First-principles data

NaOs2F11 (I4/mcm)
functional: r²SCAN
minimum osmium–fluorine bond distance d_min: 1.82 Å
minimum sodium–fluorine bond distance d_min: 2.52 Å

Nb₄Ru₅In (P4/mmm)
functional: r²SCAN
electron occupation of the 4d subshell per niobium atom: 4.0
centroid of the occupied Nb 4d PDOS (EF = 0): -3.52 eV
electron occupation of the 4d subshell per ruthenium atom: 7.3
centroid of the occupied Ru 4d PDOS (EF = 0): -3.31 eV
electron occupation of the 5s subshell per indium atom: 1.0
centroid of the occupied In 5s PDOS (EF = 0): -7.16 eV

Rb₃In₃SnO₈ (R3̄m)
functional: r²SCAN
mean Bader effective charge QB of Rb: 0.85 e
mean Bader effective charge QB of In: 1.90 e
mean Bader effective charge QB of Sn: 2.45 e
mean Bader effective charge QB of O: -1.33 e

NbMnRuIr (F-43m), +1% biaxial strain in the (111) plane
functional: PET-OMat-S (machine-learned potential)
lowest zone-center optical phonon frequency (negative if imaginary): 153.3 1/cm

BaAu₂O₄ (I4₁/a), +1.2% uniaxial strain along [001]
functional: r²SCAN
strain energy: 1.133 meV/atom
uniaxial stress σ (positive in tension): 1.980 GPa

ZnHgSe2 (P3m1)
functional: PBEsol+D3(BJ)
remark: doubtful: it includes the strain energy of another functional's geometry
heat of formation: -0.3 eV atom⁻¹

CaV₂O₄ (R3m)
functional: r2SCAN+U
mean Bader effective charge QB of Ca: 1.55 e
mean Bader effective charge QB of V: 1.91 e
mean Bader effective charge QB of O: -1.34 e

TiS₂I₂ (P1̄), free-standing 2D crystal, 1 layer
functional: HSE06+BSE
EB of the lowest-lying direct exciton: 0.995 eV
lowest bright exciton energy: 1.042 eV

SrYIn₂ (P4/mmm)
functional: r²SCAN
mean Bader effective charge QB of Sr: 1.27 e
mean Bader effective charge QB of Y: 1.45 e
mean Bader effective charge QB of In: -1.36 e

AgRbBi₂S₄ (C2)
functional: HSE
lowest zone-center optical phonon frequency (negative if imaginary): -43.57 1/cm

AlSiTe (R3̄m)
functional: r2SCAN+rVV10
lattice thermal conductivity along the most conductive direction at 300 K (BTE, r2SCAN): 31.46 W/m-K
increase in lattice thermal conductivity on isotopic purification at 300 K (dispersion-corrected r2SCAN): 12.02 %

BaIn₂Te₄ (P4/nbm), (101) facet, 10.9 Å film
functional: r²SCAN
γ_surf: 0.4 J/m^2